cubic Ti$_3$AlC (space group Pm$\bar{3}$m, cubic)
functional: GGA-PBE
unit cell volume (5 atoms): 73.00 Å³
volume per atom: 14.60 Å³

orthorhombic Ba$_2$PdSn (space group Amm2, orthorhombic)
functional: r2SCAN meta-GGA
volume of the unit cell (8 atoms): 289.8 Å³
volume per atom: 36.22 Å³

trigonal GaB$_5$N$_3$P$_3$ (space group P3m1, trigonal)
functional: GFN1-xTB (tight binding)
unit cell volume: 122.7 Å³
number of formula units Z: 1

calcite-type iron borate
functional: revPBE
unit cell volume (hexagonal axes, 30 atoms): 282.3 Å³